Experiment gives unstrained PtS (P42/mmc) an optical gap of 0.8 eV (300 K, direct). Within hybrid DFT (HSE06), tetragonal PtS [P4_2/m, no. 84] ((001) biaxial strain, ε_∥ = +1.5%, ε_⊥ = 0) is found to have a theoretical direct band gap of 1.242 eV, an energy relative to the unstrained structure of 8.240 meV atom⁻¹ and an average in-plane stress (σ_xx + σ_yy)/2 (tensile > 0) of 4.985 GPa.

An Al-for-Si substitution in rhombohedral GeSiC3 [R-3m, no. 166] (1-in-8 replacement) was studied in DFT (LDA) (remark: doubtful: it includes the strain energy of another functional's geometry), where its energy of substitution equals 0.8 eV.

tetragonal Ir5GaAl4 [P4/mmm, no. 123] was studied in DFT (r2SCAN), where its atomic volume equals 13 Å³ per atom.

monoclinic NaTlFe2I8 [C2/m, no. 12] was studied in r2SCAN+U+rVV10, where its zz component of the Fe electric-field-gradient tensor in its principal axis system equals -2.01 ×10²¹ V/m² and its η_Q(Fe) equals 0.19.

tetragonal Sr2MgPt3Sb4 [P-4m2, no. 115] was studied in DFT (r2SCAN), where its NN Pt–Sb separation equals 2.66 Å, its NN Mg–Sb separation equals 2.81 Å and its NN Sr–Sb separation equals 3.52 Å.

The (111) surface of Bi2O2(SeO4) [Ccce] (ending in O over 2 Bi) was studied in DFT (r2SCAN), where its mean of the two principal surface stresses (tension positive) equals 0.2 N/m.

A neutral La vacancy defect in tetragonal BaLa2ZnS5 [I4/mcm, no. 140] (at the La-rich extreme) was studied in DFT (r2SCAN), where its formation energy before relaxation equals 10.03 eV and its variation of the total magnetic moment equals 1 Bohr magnetons.

Within DFT-PBEsol, rhombohedral Mg2AlIn3O8 [R-3m, no. 166] (lattice fixed to that of Mg2AlGa3O8) is found to have an ε_s of 8.

Within Ziman's formula (on r2SCAN's electron-phonon coupling, with PBEsol's spin-orbit correction), TlSn2Se3 [P-3m1] (spin-orbit: if heavy) is found to have a relative increase in electron-phonon resistivity with temperature at 300 K in r²SCAN (spin-orbit correction included, if any) of 0.339 % per K.

monoclinic Y3NiAl3 [C2/m, no. 12] was studied in DFT (r2SCAN), where its average partial charge on yttrium by Bader partitioning equals 1.48 e, its average partial charge on nickel by Bader partitioning equals -2.51 e and its average partial charge on aluminum by Bader partitioning equals -0.64 e.

rhombohedral AgNiS2 [R-3m, no. 166] was studied in DFT (r2SCAN), where its ΔH_f equals -0.3 eV per atom.

HfTa2Ga2 [P4/mbm] was studied in DFT (r2SCAN), where its Hf 5d projected DOS at the Fermi level (states/eV per Hf atom) equals 0.64, its Ta 5d projected DOS at the Fermi level (states/eV per Ta atom) equals 0.78, its Ga 4s projected DOS at the Fermi level (states/eV per Ga atom) equals 0.006 and its Ga 4p projected DOS at the Fermi level (states/eV per Ga atom) equals 0.090.

Mg7Ga [P-6m2] was studied in DFT (r2SCAN), where its resistivity × MFP, worst axis equals 13.6 ×10⁻¹⁶ Ω m².

Within DFT (r2SCAN), tetragonal NaCuIn2S4 [I-4, no. 82] is found to have a ΔH_f of -0.8 eV per atom.

Within DFT (r2SCAN), Li5NBr2 [Immm] is found to have a centre of the most intense infrared absorption band of 584 cm-1, an IR intensity of the most intense mode of 692 km/mol, a total intensity of the IR-active modes of 3061 km/mol and a highest LO frequency of the IR-active modes of 687 cm-1.

A randomly mixed alloy of Lu0.75Y0.25VO3 [Pnma, no. 62] was studied in r2SCAN+U, where its ΔH_f equals -3.3 eV per atom.

Within r2SCAN+rVV10 with HSE06 band edges, hexagonal YCuO2(11-20) with a cubic InP(100) overlayer is found to have a valence-band offset (film minus the substrate) of 1.20 eV and a conduction-band offset (film minus the substrate) of -1.35 eV.

Within DFT (r2SCAN), Ti5Sb8 [I4122] is found to have a ΔH_f of -0.4 eV per atom.

orthorhombic Sc6SiS4 [Cmcm, no. 63] was studied in DFT (r2SCAN) (remark: the crystal is unstable), where its −ΔE for reaction with Mg(s) equals 0.42 eV per Mg atom.

Within DFT-PBEsol, FeNiP [P4/nmm] is found to have a lowest optical phonon frequency at Γ (imaginary shown as negative) of 63.26 cm-1.

P-type carriers in monoclinic IrBiP [P2_1/c, no. 14] was studied in r2SCAN+SOC (remark: The undoped crystal's own electrons and holes change the coefficient by 10 μV/K or more up to 10¹⁸ per cm³ at 300 K, up to 10¹⁹ at 600 K and up to 10²⁰ at 900 K, and the second set's often at heavier doping and lower temperature too. Those values, of which some even have their sign reversed, hang on the gap, and on giving electrons and holes the same relaxation time. r2SCAN usually makes a gap too narrow. HSE06 gives these bands a gap of 0.44 eV), where its maximum power factor per unit relaxation time (PF/τ) at 300 K equals 15 ×10¹⁰ W/(m K² s), its maximum power factor per unit relaxation time (PF/τ) at 600 K equals 35 ×10¹⁰ W/(m K² s) and its maximum power factor per unit relaxation time (PF/τ) at 900 K equals 53 ×10¹⁰ W/(m K² s).

tetragonal Rb2Ba6Sb5HO [I4/mcm, no. 140] was studied in diffusion Monte Carlo on cohesion (with LDA's fixed nodes), where its diffusion Monte Carlo cohesive energy equals 3.27 eV per atom.

Within WC, tetragonal SrZn3Ga [I4mm, no. 107] is found to have an atomic volume of 19 Å³ per atom.

The (01-12) surface of Bi8Se3 [R-3m] (ending in Bi over Se and Bi and, on the other side, ending in Se over Bi) was studied in r2SCAN+rVV10, where its γ_avg equals 0.56 J/m^2 and its mean tensile surface stress τ (in-plane average) equals 0.5 N/m.

Within hybrid DFT (HSE06), monoclinic RbBaPSe4 [P2_1/m, no. 11] is found to have a theoretical direct gap E_g^dir of 2.33 eV and a theoretical band-gap energy (incl. SOC) of 2.32 eV.

Electrons in the conduction band of orthorhombic BaLaCuSeS2 [Cmcm, no. 63] was studied in HSE06+SOC, where its Seebeck coefficient at 300 K and a carrier concentration of 1e+18 cm⁻³ equals -434 μV/K, its Seebeck coefficient at 300 K and a carrier concentration of 1e+19 cm⁻³ equals -242 μV/K and its Seebeck coefficient at 300 K and a carrier concentration of 1e+20 cm⁻³ equals -85 μV/K.

Within hybrid DFT (HSE06), monoclinic CaAg2RuF8 [P2/m, no. 10] is found to have an electronic part of the relative permittivity (ε_el) of 2.81, a refractive index of 1.68, a refractive index anisotropy (Δn) of 0.173, a reflectance R (hν < E_g) of 0.064 and an electronic part of the polarisability (α_el) of 15.6 Å³ per formula unit.

Within DFT (r2SCAN), cubic SmTl3 [Pm-3m, no. 221] is found to have an optical dielectric constant (real part, 633 nm) of -18 and an ε″(633 nm) of 21.

triclinic C8H8N8S2Zn [P-1, no. 2] was studied in r2SCAN+rVV10, where its E_above_hull equals 228 meV atom⁻¹, its cohesive energy equals 4.70 eV per atom and its calculated density equals 1.82 g/cm³.

hexagonal VSe2 [P6_3/mmc, no. 194] was studied in r2SCAN+rVV10, where its exfoliation energy (E_exf) equals 21.65 meV/Å².

tetragonal BaBiS2F [P4/nmm, no. 129] was studied in r2SCAN+rVV10, where its average partial charge on barium by Bader partitioning equals 1.60 e, its average partial charge on bismuth by Bader partitioning equals 1.33 e, its average partial charge on sulfur by Bader partitioning equals -1.05 e and its average partial charge on fluorine by Bader partitioning equals -0.84 e.

triclinic C8H12Br2N5ORe [P-1, no. 2] was studied in r2SCAN+rVV10, where its E_above_hull equals 292 meV atom⁻¹, its cohesive energy equals 4.52 eV per atom, its calculated density equals 2.56 g/cm³ and its spin-orbit-corrected formation energy per atom equals -0.119 eV per atom.